Computed values

According to r2SCAN, the niobium vanadium antimonide Nb2VSb [#40] has a net moment per formula unit of 0.00 μB.
At the PBE level, Y4Co4CuP8 [Amm2] (remark: another spin order may be lower) shows a net moment per formula unit of 2.0 μB.
According to r2SCAN, the yttrium iridium nitride Y4Ir2N [#227] has a net moment per formula unit of 0.00 μB.
At the r2SCAN level, the lithium magnesium nitride Li6Mg3N4 [#156] shows a net moment per formula unit of 0.00 μB.
At the r2SCAN+U level, CaCo2O4 [P-6] shows a net moment per formula unit of 0.00 μB.
At the r2SCAN level, Mg2SiO4 [Cmc21] shows a net moment per formula unit of 0.00 μB.
According to r2SCAN, intermetallic Zr9Ga7 [#149] has a net moment per formula unit of 0.00 μB.
According to r2SCAN, Ga3O4 [Pnnm] has a net moment per formula unit of 0.00 μB.